| compound | symmetry | method | result |
|---|---|---|---|
| Fe6InSn | P-6m2 | r2SCAN | volume of the conventional unit cell 112.8 Å³; number of atoms in the cell 8 |
| primitive tetragonal YRh4B4 | - | PBE | volume of the unit cell 211.7 Å³; number of formula units Z 2 |
| CdHg2Zn2Te5 | R3m | r2SCAN | unit cell volume (hexagonal axes) 977.7 Å³; number of formula units Z 3 |
| MgAsP | C222 | r2SCAN | unit cell volume 546.6 Å³; number of formula units Z 8; volume per atom 22.77 Å³ |
| NbCu | P6_3/mmc | SCAN | conventional cell volume (Z = 2) 64.04 Å³ |
| AgAl3O5 | P-3m1 | r2SCAN | unit cell volume 718.6 Å³; number of atoms in the cell 72 |
| ordered In0.25Al0.75Sb0.25As0.75 | Pm | r2SCAN | unit-cell volume (8 atoms) 206.0 Å³ |
| LiCdH2 | P4/mmm | r2SCAN | unit cell volume 47.31 Å³; number of atoms in the cell 4 |
| KLiZnSe2 | I-4m2 | PET-OMAD-S (machine-learned potential) | conventional cell volume 225.0 Å³; number of atoms in the cell 10 |
| Ba2ZnGa3 | Fmmm | r2SCAN | unit-cell volume 1378 Å³; number of atoms in the cell 48 |
| LiCu2 | Fd-3m | r2SCAN | unit cell volume 319.7 Å³; number of formula units Z 8 |
| BaAl2O4 | P-62c | r2SCAN | unit cell volume 208.5 Å³; number of formula units Z 2 |